DFT results

crystal & symmetry & system & functional & remark & result & lab value \\
\hline
trigonal CsSb(PO$_{4}$)$_{2}$ & No. 147 & at T = 600 K & r²SCAN & - & lattice thermal conductivity κ$_{L}$ of an individual 100 nm crystallite along the a axis 1.5 W m-1 K-1; κ$_{L}$ ∥ b (within one 100 nm grain) 1.5 W m-1 K-1; lattice thermal conductivity κ$_{L}$ of an individual 100 nm crystallite along the c axis 0.55 W m-1 K-1 & - \\
monoclinic NbFeNiAs & No. 11 & - & r²SCAN+rVV10 & - & cell volume per atom 13.5 Å3/atom & - \\
tetragonal Ba$_{2}$CoSi$_{2}$O$_{7}$ & No. 113 & Ni$_\text{Co}$ defect, site fraction 1/4 & r²SCAN & doubtful: the run may have ended in a false, metastable or unconverged electronic or spin state & ⟨d⟩ from the doped site to its 4 NNs 1.960 Å & - \\
Sr5CaBi4 & C2/m & - & r²SCAN+rVV10 & - & percentage of solar radiation absorbed by an opaque slab 66 %; fraction of daylight transmitted by a 10-nm-thick film 38 %; energy width ΔE of the hyperbolic window 0.00 eV; avg. Im ε$_{inter}$ for λ from 800 to 2500 nm 1.8 & - \\
trigonal Cd$_{3}$S$_{2}$Se & No. 157 & - & PBEsol & - & minimum optical phonon frequency ω$_{min}$ at the Γ point (imaginary modes negative) 38.37 cm⁻¹; lattice thermal conductivity at 300 K, averaged over x, y and z 8.066 W m-1 K-1; κ$_{L}$ perpendicular to c at 300 K 7.765 W m-1 K-1; lattice thermal conductivity parallel to c (300 K) 8.666 W m-1 K-1; average lattice thermal conductivity of the isotopically pure crystal at 300 K 8.284 W m-1 K-1 & - \\
orthorhombic CaAgScS$_{3}$ & No. 63 & - & r²SCAN + SOC & - & band gap E$_{g}$ including spin-orbit coupling (r2SCAN) 1.59 eV & - \\
rhombohedral Rb$_{2}$Mg(SeO$_{3}$)$_{2}$ & No. 166 & - & r²SCAN & - & computed bandgap 5.16 eV & - \\
cubic Mn$_{3}$Ru & No. 221 & - & PBEsol & doubtful & cell volume per atom 11.2 Å3/atom & - \\
tetragonal Sr$_{2}$Au$_{4}$GaGe$_{3}$ & No. 115 & - & r²SCAN & - & interband contribution to ε$_{2}$ at 3 eV 9.2; interband contribution to ε$_{2}$ at 5 eV 6.6 & - \\
monoclinic AmSe$_{2}$Cl$_{2}$ & No. 12 & - & HSE06 & - & computed smallest direct gap 1.50 eV & - \\
orthorhombic La$_{5}$Ir$_{2}$In$_{2}$ & No. 64 & - & r²SCAN & - & mean Bader charge on lanthanum atoms 1.23 e; mean Bader charge on iridium atoms -1.84 e; mean Bader charge on indium atoms -1.22 e & - \\
orthorhombic VAl & No. 65 & - & r²SCAN & - & elastic tensor component C$_{44}$ 57.5 GPa; elastic tensor component C$_{55}$ 164 GPa; elastic tensor component C$_{66}$ 127 GPa & - \\
Sr2Pt2Ga3Sn & Cm & - & r²SCAN & - & mean Bader charge on strontium atoms 1.38 e; mean Bader charge on platinum atoms -1.51 e; mean Bader charge on gallium atoms 0.09 e; mean Bader charge on tin atoms 0.00 e & - \\
monazite-type CeAsO$_{4}$ & - & - & r²SCAN+U & - & mean Ce on-site force constant 162 N/m; mean As on-site force constant 793 N/m; mean O on-site force constant 251 N/m & - \\
amorphous Si$_{0.37}$Te$_{0.4}$Se$_{0.23}$ & - & - & r²SCAN+rVV10 & a learned potential made the glass & ε$_{∞}$ 7.09; static relative permittivity 9.43 & - \\
orthorhombic VMo$_{2}$Cr & No. 67 & - & r²SCAN & - & largest site-resolved magnetic moment 2.71 μB; spontaneous magnetization 0.00 T; abs(P(E$_{F}$)) 0.00 % & - \\
hexagonal Ta$_{2}$Fe$_{3}$Ge & No. 194 & double counting: fixed, bands: pbesol, kelvin: 600 & PBEsol+DMFT at 600 K with a fixed double counting, paramagnetic & - & E$_{g}$ (DMFT, paramagnetic) 0.0 eV; m*/m$_{DFT}$ from DMFT 2.49; DMFT Sommerfeld coefficient C$_{el}$/T per formula unit 72.7 mJ/(mol K²); maximum persistent local moment μ$_{loc}$ (one Cartesian component, paramagnetic DMFT) 1.03 μB; largest DMFT instantaneous local moment m$_{inst}$ along the spin quantisation axis 2.00 μB & - \\
I4/mcm W$_{2}$B(101) deposited on I$\bar{4}$2m Cu$_{2}$CdGeTe$_{4}$(110) & - & - & r²SCAN+rVV10 & this method failed a lab check: work of separation & work of separation 2.68 J m⁻² & - \\
Nb2V3Al & P63/mmc & - & r²SCAN & - & interband contribution to ε$_{2}$ at 3 eV 19; interband contribution to ε$_{2}$ at 5 eV 13 & - \\
orthorhombic MoO$_{3}$ & No. 63 & uniaxial [100] strain of +2% & r²SCAN+rVV10 & - & a-axis length 3.824 Å; b 13.94 Å; c-axis lattice parameter 3.720 Å; volumetric mass density 4.822 g/cm^3; average nearest-neighbour interatomic distance 1.800 Å; d$_{min}$(O–first shell) 1.668 Å & unstrained MoO3 (rhombic, Pnma): density = 4.7 g/cm³ \\
tetragonal CuAlTe$_{2}$ & No. 84 & - & r²SCAN & - & cell volume per atom 32.4 Å3/atom & - \\
rhombohedral AuCNS & No. 160 & - & PET-OMAD-S (machine-learned potential) & without LO-TO splitting & ω$_{max}$(Γ) 2165 cm⁻¹ & - \\
3R-MoTe$_{2}$ & No. 160 & - & r²SCAN + SOC & The undoped crystal's own electrons and holes change the coefficient by 10 μV/K or more up to 10¹⁹ per cm³ at 900 K, and the second set's often at heavier doping and lower temperature too. Those values hang on the gap, and on giving electrons and holes the same relaxation time. r2SCAN usually makes a gap too narrow. HSE06 gives these bands a gap of 1.18 eV & undoped conductivity σ divided by scattering time τ at 600 K 0.0021 ×10¹⁸ per Ω m s; undoped conductivity σ divided by scattering time τ at 900 K 0.074 ×10¹⁸ per Ω m s & - \\
amorphous Y0.9Nb0.1O0.97N0.42 on GaN & - & - & r²SCAN & a learned potential made the glass & insulator density 4.791 g/cm^3; optical permittivity of the dielectric 4.496 & - \\
reidite-type HfSiO$_{4}$ & - & ε$_{biax}$ = -1.2% in the (110) plane & r²SCAN & - & E(ε) − E(0) 4.112 meV/atom; mean biaxial stress (tension positive) -5.706 GPa & - \\
tetragonal KTlH$_{2}$Cl$_{4}$ & No. 97 & - & PBEsol & - & stiffness matrix element C13 11.36 GPa; stiffness matrix element C33 21.85 GPa; stiffness matrix element C44 6.60 GPa; VRH Poisson's ratio 0.304; longitudinal wave velocity of the polycrystalline aggregate 2.874 km/s; polycrystalline transverse sound velocity 1.526 km/s & - \\
Cr2FePt9 & P4/mmm & - & r²SCAN & - & computed bandgap 0.00 eV & - \\
triclinic BaMn$_{2}$(P$_{2}$O$_{7}$)$_{2}$ & No. 2 & - & r²SCAN+U & - & energy above the convex hull 0.0 meV/atom; volumetric mass density 3.50 g/cm^3 & - \\
tetragonal BaLa$_{2}$MnS$_{5}$ & No. 140 & - & r²SCAN & - & mean Bader charge on barium atoms 1.54 e; mean Bader charge on lanthanum atoms 1.91 e; mean Bader charge on manganese atoms 1.17 e; mean Bader charge on sulfur atoms -1.30 e & - \\
Ti3WCo2 & P4/mmm & - & r²SCAN & - & unscreened Drude plasma frequency ħω_p 4.65 eV; unscreened plasma energy (minimum over polarisation directions) 3.70 eV; lowest volume plasmon energy E$_{p}$ 14.74 eV; percentage of solar radiation absorbed by an opaque slab 42 %; fraction of daylight transmitted by a 10-nm-thick film 19 %; energy width ΔE of the hyperbolic window 0.00 eV & - \\
monoclinic Hf$_{3}$BSe$_{3}$ & No. 11 & - & HSE06 & - & computed bandgap 0.00 eV & - \\
tetragonal ZrV$_{4}$Mo$_{5}$ & No. 123 & - & r²SCAN & - & G-modulus 42.0 GPa; Young's modulus E 118 GPa; Poisson's coefficient ν 0.41; volumetric mass density 8.51 g/cm^3; bulk modulus of elasticity 210 GPa; universal anisotropy index A^U 2.4 & - \\